DFT results

With DFT (PBEsol), we obtain for MgSb2 [Cmce] a cell volume of 1000 Å³, a number of formula units Z of 12 and a volume per atom of 27.78 Å³.
With PET-MAD-S 1.6 (machine-learned potential), we obtain for Hf6C5 [C2/m] a unit-cell volume (Z = 2) of 299.3 Å³.
With PET-OMat-S (machine-learned potential), we obtain for In5AlSb6 [No. 8] a volume of the conventional unit cell (24 atoms) of 850.4 Å³.
Calculations on SrPtO3 [No. 194] with PET-MAD-S 1.6 (machine-learned potential) yield a cell volume V of 140.6 Å³, a number of atoms in the cell of 10 and a volume per atom of 14.06 Å³.
With DFT (r2SCAN), we obtain for WReOs2 [No. 63] a unit-cell volume of 234.2 Å³ and a number of atoms in the cell of 16.
With r²SCAN+rVV10, we obtain for Pb3Cl3IBr2 [R3] a cell volume V (hexagonal axes) of 922.1 Å³, a number of formula units Z of 3 and a volume per atom of 34.15 Å³.
Calculations on AgMg2GaTe4 [No. 121] with DFT (r2SCAN) yield a volume of the conventional unit cell of 515.8 Å³ and a number of formula units Z of 2.
Calculations on Zn3As2 [P42/nmc] with B3LYP yield a unit cell volume (40 atoms) of 886.0 Å³.
With DFT (LDA), we obtain for InAl3P4 [No. 121] a volume of the unit cell of 337.3 Å³ and a number of formula units Z of 2.
With Tersoff (force field), we obtain for SC16 gallium(III) arsenide a unit-cell volume (16 atoms) of 333.9 Å³ and a volume per atom of 20.87 Å³.
With DFT (PBEsol), we obtain for HfZrMoGa [No. 99] a cell volume V of 72.05 Å³, a number of atoms in the cell of 4 and a volume per atom of 18.01 Å³.
With DFT (PBEsol), we obtain for Ni3Al [P-6m2] a volume of the unit cell (Z = 1) of 44.81 Å³.
Calculations on Ti2RuIr [No. 225] with DFT (PBEsol) yield a cell volume V of 229.3 Å³ and a number of atoms in the cell of 16.
Calculations on Heusler MnCo2Ga with PET-OMat-S (machine-learned potential) yield a cell volume of 184.3 Å³ and a number of atoms in the cell of 16.
With SCAN+rVV10, we obtain for VRu2Zn [No. 123] a volume of the unit cell (4 atoms) of 52.41 Å³.
Calculations on TaNb5Co2 [No. 139] with DFT (PBEsol) yield a volume of the conventional unit cell of 251.4 Å³, a number of formula units Z of 2 and a volume per atom of 15.71 Å³.
With BEEF-vdW, we obtain for EuAgSF [No. 129] a volume of the conventional unit cell (8 atoms) of 155.0 Å³ and a volume per atom of 19.38 Å³.
With MACE-MPA-0 (machine-learned potential), we obtain for LuRu5 [P6/mmm] a cell volume (Z = 1) of 99.82 Å³.
With DFT (r2SCAN), we obtain for Mg3ZnIn2 [No. 189] a unit cell volume of 130.4 Å³ and a number of formula units Z of 1.
With MACE-MPA-0 (machine-learned potential), we obtain for SnO2 (stannic oxide) [No. 61] a unit-cell volume of 271.7 Å³, a number of atoms in the cell of 24 and a volume per atom of 11.32 Å³.
With PET-MAD-S 1.6+D3(BJ) (machine-learned potential), we obtain for Cu2Ga6As3PTe4 [Fmm2] a unit-cell volume (64 atoms) of 1553 Å³.
With SevenNet-0 (machine-learned potential), we obtain for MgHg3S4 [No. 160] a volume of the unit cell (hexagonal axes) of 625.1 Å³ and a number of formula units Z of 3.
Calculations on ordered CuIn0.5Al0.5STe0.5Se0.5 [No. 1] with DFT (PBEsol) yield a cell volume (24 atoms) of 531.7 Å³.
With DFT (PBEsol), we obtain for TaAu3 [No. 139] a conventional cell volume (8 atoms) of 135.3 Å³ and a volume per atom of 16.91 Å³.